DFT results

Na2AlNbO5 (space group Cc) by at 0 K, r2SCAN => maximum clamped Pockels coefficient r^S 28.11 pm/V, n³r^S in the optimum orientation 195.2 pm/V, maximum ratio of clamped n³r to the dielectric constant in the field direction 10.28 pm/V